Calculated properties

trigonal Ca2 Cl9 Cs3 In1 (P-3m1)
functional: r2SCAN+rVV10 shifted to the HSE06 gap
ordinary refractive index at 589 nm: 1.76
refractive index along the c axis at 589 nm: 1.78